DFT results

r2SCAN+rVV10 gives scandium sesquitelluride (Fddd) an elastic stiffness constant C11 of 71.4 GPa, an elastic stiffness constant C12 of 20.6 GPa, an elastic stiffness constant C13 of 27.0 GPa, an elastic stiffness constant C22 of 91.2 GPa, an elastic stiffness constant C23 of 16.7 GPa and an elastic stiffness constant C33 of 83.0 GPa. r2SCAN gives zirconium tin carbide MAX phase an elastic stiffness constant C11 of 241 GPa, an elastic stiffness constant C12 of 68.9 GPa, an elastic stiffness constant C13 of 91.6 GPa, an elastic stiffness constant C33 of 247 GPa and an elastic stiffness constant C44 of 95.4 GPa. r2SCAN predicts that Mo1 Ru1 V2 (Fm-3m) has an elastic stiffness constant C11 of 498 GPa, an elastic stiffness constant C12 of 140 GPa and an elastic stiffness constant C44 of 95.7 GPa. r2SCAN gives SrScCu10 (Pmmm) an elastic stiffness constant C44 of 35.3 GPa, an elastic stiffness constant C55 of 40.4 GPa and an elastic stiffness constant C66 of 47.5 GPa. r2SCAN gives P2 Ru2 Sm1 (I4/mmm) an elastic stiffness constant C11 of 340 GPa, an elastic stiffness constant C12 of 135 GPa, an elastic stiffness constant C13 of 86.1 GPa, an elastic stiffness constant C33 of 175 GPa, an elastic stiffness constant C44 of 93.5 GPa and an elastic stiffness constant C66 of 159 GPa. r2SCAN predicts that Cl3 N1 Pr4 S3 (P6₃mc) has an elastic stiffness constant C11 of 92.5 GPa, an elastic stiffness constant C12 of 51.9 GPa, an elastic stiffness constant C13 of 36.9 GPa, an elastic stiffness constant C33 of 121 GPa and an elastic stiffness constant C44 of 17.6 GPa. r2SCAN+rVV10 gives C20H26MnN4O12S2 (P-1) an elastic stiffness constant C45 of 4.5 GPa, an elastic stiffness constant C46 of -3.1 GPa and an elastic stiffness constant C56 of 0.2 GPa. r2SCAN gives chromium(III) nitride (Immm) an elastic stiffness constant C11 of 497 GPa, an elastic stiffness constant C12 of 194 GPa, an elastic stiffness constant C13 of 82.5 GPa, an elastic stiffness constant C22 of 576 GPa, an elastic stiffness constant C23 of 100 GPa and an elastic stiffness constant C33 of 585 GPa. r2SCAN+U gives Ca2FeSbO6 (P21/m) an elastic stiffness constant C11 of 262 GPa, an elastic stiffness constant C12 of 107 GPa, an elastic stiffness constant C13 of 112 GPa, an elastic stiffness constant C22 of 301 GPa, an elastic stiffness constant C23 of 109 GPa and an elastic stiffness constant C33 of 278 GPa. r2SCAN gives Ag1 La1 O12 P4 (P2₁/c) an elastic stiffness constant C44 of 20.4 GPa, an elastic stiffness constant C55 of 27.8 GPa, an elastic stiffness constant C66 of 35.9 GPa, an elastic stiffness constant C15 of 3.2 GPa, an elastic stiffness constant C25 of 1.4 GPa and an elastic stiffness constant C35 of 2.7 GPa. r2SCAN+U predicts that Fe4O3F5 (Cmcm) has an elastic stiffness constant C11 of 233 GPa, an elastic stiffness constant C12 of 39.3 GPa, an elastic stiffness constant C13 of 108 GPa, an elastic stiffness constant C22 of 357 GPa, an elastic stiffness constant C23 of 103 GPa and an elastic stiffness constant C33 of 247 GPa. r2SCAN gives Co3 P4 Ru3 Sc1 (P-6m2) an elastic stiffness constant C11 of 385 GPa, an elastic stiffness constant C12 of 144 GPa, an elastic stiffness constant C13 of 158 GPa, an elastic stiffness constant C33 of 382 GPa and an elastic stiffness constant C44 of 113 GPa. r2SCAN gives Cr1 Ta4 W3 (P4/mmm) an elastic stiffness constant C11 of 361 GPa, an elastic stiffness constant C12 of 170 GPa, an elastic stiffness constant C13 of 168 GPa, an elastic stiffness constant C33 of 366 GPa, an elastic stiffness constant C44 of 67.3 GPa and an elastic stiffness constant C66 of 68.6 GPa. r2SCAN gives La2 Mo1 N5 Ta1 (P2₁) an elastic stiffness constant C13 of 43.5 GPa, an elastic stiffness constant C22 of 162 GPa, an elastic stiffness constant C23 of 89.9 GPa, an elastic stiffness constant C33 of 251 GPa and an elastic stiffness constant C44 of 79.6 GPa. r2SCAN predicts that Ba5 Mg4 Si4 (I4/m) (remark: elastically unstable) has an elastic stiffness constant C11 of 24.1 GPa, an elastic stiffness constant C12 of 53.2 GPa, an elastic stiffness constant C13 of 18.1 GPa, an elastic stiffness constant C33 of 73.5 GPa, an elastic stiffness constant C44 of 28.3 GPa and an elastic stiffness constant C66 of 28.7 GPa. r2SCAN predicts that La6 N5 S1 (C2/m) has an elastic stiffness constant C46 of 7.1 GPa. r2SCAN predicts that In3 Sn1 Sr4 (Pmm2) has an elastic stiffness constant C44 of 14.8 GPa, an elastic stiffness constant C55 of 25.5 GPa and an elastic stiffness constant C66 of 30.0 GPa. r2SCAN+rVV10 gives C14H12O5 (P-1) an elastic stiffness constant C11 of 21.7 GPa, an elastic stiffness constant C12 of 13.5 GPa, an elastic stiffness constant C13 of 6.2 GPa, an elastic stiffness constant C22 of 28.7 GPa, an elastic stiffness constant C23 of 9.9 GPa and an elastic stiffness constant C33 of 16.8 GPa. r2SCAN predicts that Al1 Cu1 Mg14 (P-6m2) has an elastic stiffness constant C11 of 79.7 GPa, an elastic stiffness constant C12 of 30.2 GPa, an elastic stiffness constant C13 of 22.9 GPa, an elastic stiffness constant C33 of 87.6 GPa and an elastic stiffness constant C44 of 22.8 GPa. r2SCAN+rVV10 gives As1 Ba1 Se2 (C2) an elastic stiffness constant C44 of 6.0 GPa, an elastic stiffness constant C55 of 14.9 GPa, an elastic stiffness constant C66 of 2.3 GPa, an elastic stiffness constant C15 of -4.6 GPa, an elastic stiffness constant C25 of -1.6 GPa and an elastic stiffness constant C35 of 3.2 GPa. r2SCAN gives Al3 Ir1 Nb2 (P6₃/mmc) an elastic stiffness constant C11 of 317 GPa, an elastic stiffness constant C12 of 102 GPa, an elastic stiffness constant C13 of 128 GPa, an elastic stiffness constant C33 of 329 GPa and an elastic stiffness constant C44 of 116 GPa. r2SCAN+rVV10 predicts that C12H10Ho2O16 (P-1) has an elastic stiffness constant C45 of 7.0 GPa, an elastic stiffness constant C46 of 2.1 GPa and an elastic stiffness constant C56 of 7.4 GPa. r2SCAN predicts that Pd2 Sc3 Zn3 (P-62m) has an elastic stiffness constant C11 of 130 GPa, an elastic stiffness constant C12 of 75.6 GPa, an elastic stiffness constant C13 of 78.7 GPa, an elastic stiffness constant C33 of 115 GPa and an elastic stiffness constant C44 of 38.6 GPa. r2SCAN+U predicts that Mn1 O4 Rh1 (P2₁/c) has an elastic stiffness constant C46 of -51.9 GPa. r2SCAN+rVV10 gives Al2 Ba3 P4 (C2/c) an elastic stiffness constant C11 of 88.6 GPa, an elastic stiffness constant C12 of 24.5 GPa, an elastic stiffness constant C13 of 35.9 GPa, an elastic stiffness constant C22 of 110 GPa, an elastic stiffness constant C23 of 28.4 GPa and an elastic stiffness constant C33 of 72.9 GPa. r2SCAN+rVV10 gives BaGeS3 (P21/c) an elastic stiffness constant C44 of 21.7 GPa, an elastic stiffness constant C55 of 10.3 GPa, an elastic stiffness constant C66 of 14.3 GPa, an elastic stiffness constant C15 of -6.0 GPa, an elastic stiffness constant C25 of -0.4 GPa and an elastic stiffness constant C35 of -11.2 GPa. r2SCAN gives Ti3Fe2Ga (P4/mmm) an elastic stiffness constant C11 of 224 GPa, an elastic stiffness constant C12 of 72.2 GPa, an elastic stiffness constant C13 of 87.3 GPa, an elastic stiffness constant C33 of 209 GPa, an elastic stiffness constant C44 of 82.5 GPa and an elastic stiffness constant C66 of 77.1 GPa. r2SCAN predicts that YRh2Zn3 (P6/mmm) has an elastic stiffness constant C11 of 173 GPa, an elastic stiffness constant C12 of 99.6 GPa, an elastic stiffness constant C13 of 102 GPa, an elastic stiffness constant C33 of 248 GPa and an elastic stiffness constant C44 of 57.2 GPa. r2SCAN gives Bi1 Ca2 Nb1 O6 (Cmc2₁) an elastic stiffness constant C44 of 27.7 GPa, an elastic stiffness constant C55 of 26.9 GPa and an elastic stiffness constant C66 of 9.6 GPa. r2SCAN gives Zr6ZnC4 (Cmcm) an elastic stiffness constant C44 of 93.9 GPa, an elastic stiffness constant C55 of 124 GPa and an elastic stiffness constant C66 of 140 GPa. r2SCAN predicts that Ge2 Ir1 Pd1 (Pmn2₁) has an elastic stiffness constant C11 of 239 GPa, an elastic stiffness constant C12 of 126 GPa, an elastic stiffness constant C13 of 124 GPa, an elastic stiffness constant C22 of 316 GPa, an elastic stiffness constant C23 of 123 GPa and an elastic stiffness constant C33 of 240 GPa. r2SCAN+rVV10 predicts that Ba4 P2 S1 (Fd-3m) has an elastic stiffness constant C11 of 33.0 GPa, an elastic stiffness constant C12 of 29.0 GPa and an elastic stiffness constant C44 of 9.9 GPa.